Hf<sub>2</sub>FeRh intermetallic (No. 123) / DFT-r2SCAN / energy above hull 40 meV/atom / cohesive energy 6.24 eV/atom / states at Fermi level 0.52 per eV per atom / unenhanced Sommerfeld coefficient 4.84 mJ/(mol K²) / density 12.94 g/cm³ / formation energy with spin-orbit coupling -0.542 eV/atom